Computed values

crystal, symmetry, theory, volume of the conventional unit cell (10 atoms) [Å³]
MgCu2In2, Pmmn, r2SCAN, 183.6